{"compound": "Zr7N6H2", "space_group": "R-3m, no. 166", "method": "r2SCAN with the coupling to phonons", "r2SCAN Sommerfeld coefficient [mJ/(mol K²)]": 17.25}
{"compound": "Ta2Nb4C5N", "space_group": "C2/m, no. 12", "method": "r2SCAN with the coupling to phonons", "r2SCAN Sommerfeld coefficient [mJ/(mol K²)]": 16.61}
{"compound": "Cr2BeSiB2", "space_group": "Amm2, no. 38", "method": "r2SCAN with the coupling to phonons", "r2SCAN Sommerfeld coefficient [mJ/(mol K²)]": 4.65}
{"compound": "Li4SrAl", "space_group": "P6/mmm", "method": "r2SCAN with the coupling to phonons", "r2SCAN Sommerfeld coefficient [mJ/(mol K²)]": 12.07}
{"compound": "Sc8C2N3", "space_group": "C2/m, no. 12", "method": "r2SCAN with the coupling to phonons", "r2SCAN Sommerfeld coefficient [mJ/(mol K²)]": 11.23}
{"compound": "Nb6SnAs", "space_group": "F4132, no. 210", "method": "r2SCAN with the coupling to phonons", "r2SCAN Sommerfeld coefficient [mJ/(mol K²)]": 32.40}
{"compound": "CaTaN2", "space_group": "R-3m, no. 166", "method": "r2SCAN with the coupling to phonons", "r2SCAN Sommerfeld coefficient [mJ/(mol K²)]": 6.35}
{"compound": "Ti2Ge2N5", "space_group": "P-3m1", "method": "r2SCAN with the coupling to phonons", "r2SCAN Sommerfeld coefficient [mJ/(mol K²)]": 5.62}